formula; symmetry; method; result
Mg2AgO6I; R3; SevenNet-l3i5 (machine-learned potential); "cell volume V (hexagonal axes) 356.3 Å³; number of atoms in the cell 30"
fluorite-type PtGa2; Fm-3m, cubic; r2SCAN meta-GGA; "volume of the unit cell 209.1 Å³; number of atoms in the cell 12"
Pt2CuGa; P4/mmm, tetragonal; DFT (PBEsol); conventional cell volume (Z = 1) 55.18 Å³
Nb2Fe3Co; P63/mmc; DFT (PBEsol); "cell volume 149.2 Å³; number of formula units Z 2; volume per atom 12.43 Å³"